Task: estimate the the Boltzmann equation for a metal (r2SCAN, scaled by Ziman's formula, with PBEsol's spin-orbit correction) result for La<sub>2</sub>Th<sub>3</sub> in R-3m.
Answer: ρ<sub>ph</sub>(77 K) from Ziman's formula (r2SCAN, with any SOC correction) 20.43 μΩ·cm

Q: What does the Boltzmann equation for a metal (r2SCAN, scaled by Ziman's formula, with PBEsol's spin-orbit correction) give for ordered Ba<sub>0.5</sub>Ca<sub>0.5</sub>Sn in Cmcm?
A: The ρ<sub>ph</sub>(77 K) from Ziman's formula (r2SCAN, with any SOC correction) is 25.17 μΩ·cm.

Q: What does the Boltzmann equation for a metal (r2SCAN, scaled by Ziman's formula, with PBEsol's spin-orbit correction) give for MgPt7 in Fm-3m?
A: The ρ<sub>ph</sub>(77 K) from Ziman's formula (r2SCAN, with any SOC correction) is 3.26 μΩ·cm.